Calculated properties

When a gallium-for-tellurium substitution in a sheet of TeSe$_2$ (site fraction 1/16) is calculated with HSE06, the substitution energy E$_{sub}$ is -1.01 eV.
We ran r2SCAN on tetragonal Cu$_2$AuGa [I$\bar{4}$m2] and found that its plasma energy is 8.03 eV, its root-mean-square Fermi velocity is 10.6 ×10⁵ m/s, its ρλ is 8.31 ×10⁻¹⁶ Ω m², its smallest intraband plasma frequency is 7.84 eV, its ω$_p$,max is 8.12 eV and its electrical resistivity times electron mean free path (ρ·λ) for transport along the best axis is 8.31 ×10⁻¹⁶ Ω m².
When orthorhombic ordered BaGe$_{0.5}$Si$_{0.5}$ [Amm2] is calculated with r2SCAN, the main component V$_{zz}$ of the EFG tensor at Ge is -9.72 ×10²¹ V/m², the quadrupole asymmetry parameter for germanium is 0.73, the Ge quadrupolar coupling magnitude is 46.1 MHz, the maximum germanium nuclear quadrupole resonance (NQR) frequency is 7.33 MHz, the main component V$_{zz}$ of the EFG tensor at Si is 3.09 ×10²¹ V/m² and the quadrupole asymmetry parameter for silicon is 0.93.
When neutral interstitial helium in cubic Cs$_2$MoBr$_6$ [Fm$\bar{3}$m] (calculated in a cell of 36 atoms) is calculated with PBEsol, the N(E) within ~0.4 eV of E$_F$ is 0.405 states/eV per atom, the electron spin polarization in an energy window around E$_F$ is 99.37 %, the cell spin magnetic moment is 8 Bohr magnetons and the highest spin magnetic moment among all atomic sites is 1.535 Bohr magnetons.
We ran r2SCAN on monoclinic Ag$_5$SF$_2$ [Cm] and found that its reflectivity at 450 nm is 28 %, its reflectivity at 550 nm is 33 %, its reflectivity at 633 nm is 37 % and its reflectivity at 650 nm is 38 %.
We ran r2SCAN on the (1 1 $\bar{1}$) surface plane of monoclinic Mn$_2$Ga$_2$Sn [C2/m] and found that its WF is 4.01 eV.
When orthorhombic La$_2$SnO$_2$S$_3$ [Pnma] is calculated with r2SCAN, the average volume per atom is 20.8 Å3/atom.
When monoclinic Y$_6$NiSe$_3$S$_2$ [C2/m] is calculated with r2SCAN, the bulk modulus K is 74 GPa.